Computed values

Sr3InN3 (space group P63/m) by DFT-r2SCAN -> electronic permittivity 6.70, ionic permittivity 9.34, refractive index 2.59, birefringence 0.450, reflectance below the gap 0.196, electronic polarisability 22.4 Å³ per formula unit